With DFT (r2SCAN), we obtain for CoGa2S4 in I-4 a c<sub>v</sub> at 298 K of 0.474 J g⁻¹ K⁻¹.

Calculations on KTbGeS4 in P21 with r2SCAN+rVV10 yield a c<sub>v</sub> at 298 K of 0.399 J g⁻¹ K⁻¹.

Calculations on AgFeF<sub>5</sub> in C2/c with r2SCAN+U yield a c<sub>v</sub> at 298 K of 0.577 J g⁻¹ K⁻¹.

Calculations on Na<sub>3</sub>LiP<sub>2</sub>O<sub>7</sub> in C222<sub>1</sub> with DFT (r2SCAN) yield a c<sub>v</sub> at 298 K of 0.902 J g⁻¹ K⁻¹.

With DFT (r2SCAN), we obtain for LaYO<sub>2</sub>(CN<sub>2</sub>) in P3m1 a c<sub>v</sub> at 298 K of 0.433 J g⁻¹ K⁻¹.

Calculations on LiAlAs<sub>2</sub>O<sub>7</sub> in C2 with DFT (r2SCAN) yield a c<sub>v</sub> at 298 K of 0.639 J g⁻¹ K⁻¹.

Calculations on Al<sub>4</sub>GeO<sub>8</sub> in C2/m with DFT (r2SCAN) yield a c<sub>v</sub> at 298 K of 0.675 J g⁻¹ K⁻¹.

With DFT (r2SCAN), we obtain for BaNd<sub>2</sub>ZnS<sub>5</sub> in I4/mcm a c<sub>v</sub> at 298 K of 0.322 J g⁻¹ K⁻¹.

Calculations on Ca4As2S in I-42d with DFT (r2SCAN) yield a c<sub>v</sub> at 298 K of 0.482 J g⁻¹ K⁻¹.

Calculations on cubic perovskite KUO<sub>3</sub> with r2SCAN+U yield a c<sub>v</sub> at 298 K of 0.334 J g⁻¹ K⁻¹.

Calculations on Na<sub>4</sub>PbGe<sub>2</sub>S<sub>6</sub> in C2 with DFT (r2SCAN) yield a c<sub>v</sub> at 298 K of 0.472 J g⁻¹ K⁻¹.

Calculations on beryllium monosulfide (BeS) in P6<sub>3</sub>mc with DFT (r2SCAN) yield a c<sub>v</sub> at 298 K of 0.877 J g⁻¹ K⁻¹.

Calculations on AgSc(SO<sub>4</sub>)<sub>2</sub> in C2/m with DFT (r2SCAN) yield a c<sub>v</sub> at 298 K of 0.574 J g⁻¹ K⁻¹.

With DFT (r2SCAN), we obtain for BaAlH5 in Pna21 a c<sub>v</sub> at 298 K of 0.467 J g⁻¹ K⁻¹.

With DFT (r2SCAN), we obtain for Na<sub>2</sub>Mg(CO<sub>3</sub>)<sub>2</sub> in R-3 a c<sub>v</sub> at 298 K of 0.937 J g⁻¹ K⁻¹.

With DFT (r2SCAN), we obtain for Nd<sub>4</sub>Si<sub>3</sub>S<sub>12</sub> in R3c a c<sub>v</sub> at 298 K of 0.395 J g⁻¹ K⁻¹.

Calculations on CdAlSbTe in R3m with r2SCAN+rVV10 yield a c<sub>v</sub> at 298 K of 0.242 J g⁻¹ K⁻¹.

Calculations on potassium azidotetrazolate (KCN<sub>7</sub>) in P2<sub>1</sub>/c with DFT (r2SCAN) yield a c<sub>v</sub> at 298 K of 0.854 J g⁻¹ K⁻¹.

With DFT (r2SCAN), we obtain for Na2UTe2O10 in C2/m a c<sub>v</sub> at 298 K of 0.408 J g⁻¹ K⁻¹.

Calculations on Mg<sub>14</sub>NiCoO<sub>16</sub> in Pmmm with r2SCAN+U yield a c<sub>v</sub> at 298 K of 0.832 J g⁻¹ K⁻¹.

Calculations on Sr2Sc2(B2O5)(BO3)2 in P-1 with DFT (r2SCAN) yield a c<sub>v</sub> at 298 K of 0.634 J g⁻¹ K⁻¹.

Calculations on CsSbS<sub>2</sub> in P2<sub>1</sub>/c with r2SCAN+rVV10 yield a c<sub>v</sub> at 298 K of 0.296 J g⁻¹ K⁻¹.

Calculations on SrCa<sub>3</sub>Si<sub>2</sub> in Pmc2<sub>1</sub> with DFT (r2SCAN) yield a c<sub>v</sub> at 298 K of 0.535 J g⁻¹ K⁻¹.

With DFT (r2SCAN), we obtain for Sr6CaZr(BO3)6 in R-3 a c<sub>v</sub> at 298 K of 0.540 J g⁻¹ K⁻¹.

Calculations on zinc orthogermanate (Zn<sub>2</sub>GeO<sub>4</sub>) in R-3 with DFT (r2SCAN) yield a c<sub>v</sub> at 298 K of 0.491 J g⁻¹ K⁻¹.

With DFT (r2SCAN), we obtain for YAgSe<sub>2</sub> in P2<sub>1</sub>2<sub>1</sub>2<sub>1</sub> a c<sub>v</sub> at 298 K of 0.272 J g⁻¹ K⁻¹.

Calculations on Tb(OH)<sub>2</sub>Cl in P2<sub>1</sub>/m with r2SCAN+rVV10 yield a c<sub>v</sub> at 298 K of 0.438 J g⁻¹ K⁻¹.

Calculations on TlClO3 in R3m with DFT (r2SCAN) yield a c<sub>v</sub> at 298 K of 0.329 J g⁻¹ K⁻¹.

With DFT (r2SCAN), we obtain for Na<sub>3</sub>NpO<sub>4</sub> in Fmmm a c<sub>v</sub> at 298 K of 0.456 J g⁻¹ K⁻¹.

Calculations on LiAlB<sub>2</sub>O<sub>5</sub> in C2/c with DFT (r2SCAN) yield a c<sub>v</sub> at 298 K of 0.955 J g⁻¹ K⁻¹.

With DFT (r2SCAN), we obtain for MgHgS<sub>2</sub> in I-42d a c<sub>v</sub> at 298 K of 0.314 J g⁻¹ K⁻¹.

Calculations on Cu<sub>4</sub>O(PO<sub>4</sub>)<sub>2</sub> in Pnma with DFT (r2SCAN) yield a c<sub>v</sub> at 298 K of 0.564 J g⁻¹ K⁻¹.